Simulation summary

r²SCAN+rVV10 predicts that a HfO₂ (11-1) (P2₁/c)/Y₂SiO₅ (10-1) (C2/c) stack has a work per unit area to separate the interface into two free surfaces of 1.65 J m-2, a shortest film–substrate distance of 2.05 Å and an interfacial dipole energy of 0.360 eV.
PBEsol predicts that NiGeF₄ in No. 15 (remark: without LO-TO splitting) has a highest phonon wavenumber at q = 0 (without LO–TO splitting) of 429 1/cm.
r2SCAN gives AcPdPtO6 in P-31c an absolute local spin moment on Pt including SOC of 0.13 μ_B and a net spin moment with SOC of 0.48 μB per formula unit.
r2SCAN predicts that Sr₃WO₆ in No. 148 has a distance between the nearest tungsten and oxygen atoms of 1.93 Å and a distance between the nearest strontium and oxygen atoms of 2.46 Å.
r2SCAN predicts that CaAu2Zn3 in C2/m has an imaginary part of the interband dielectric function at 0.5 eV of 130, an imaginary part of the interband dielectric function at 0.75 eV of 85, an imaginary part of the interband dielectric function at 1 eV of 53, an imaginary part of the interband dielectric function at 1.25 eV of 34, an imaginary part of the interband dielectric function at 1.5 eV of 23 and an imaginary part of the interband dielectric function at 2 eV of 12.
r²SCAN+rVV10 gives HgCdO₂ in No. 12 a calculated density of 9.52 g/cm³, an energy relative to the most stable decomposition products of -13 meV atom⁻¹ and an E_coh per atom of 2.84 eV atom⁻¹.
r²SCAN+U+rVV10 gives KCdFe₂Br₈ in No. 12 an electric field gradient Vzz at Fe of 11.4 ×10²¹ V/m² and a (Vxx − Vyy)/Vzz at the Fe site of 0.30.
r2SCAN gives CaTiPd₂ in No. 123 a width of the hyperbolic region of 0.00 eV and an interband ε2 averaged over 800–2500 nm of 34.